First-principles data

crystal & space group & theory & remark & result \\
\hline
c-BN(110) covered by TaO2(100) & - & r2SCAN+rVV10 with HSE06 band edges & this method failed a lab check: a barrier's change between two metals on one substrate & electron barrier 3.39 eV; hole barrier 2.40 eV \\
Mn6Co5Ge & Cmmm, orthorhombic & r2SCAN & - & electrons per atom (filled shells, Ge 4p) 3.4; band centre from the Fermi level (filled shells, Ge 4p) -4.20 eV \\
La2Pd2O5 & P4_2/m, tetragonal & r2SCAN & - & mean Bader charge (La) 2.12 e; mean Bader charge (Pd) 0.78 e; mean Bader charge (O) -1.16 e \\
YNi2Sn2 & C2/m, monoclinic & r2SCAN & - & elastic constant (C11) 150 GPa; elastic constant (C12) 68.7 GPa; elastic constant (C13) 94.1 GPa; elastic constant (C22) 132 GPa; elastic constant (C23) 88.6 GPa; elastic constant (C33) 138 GPa \\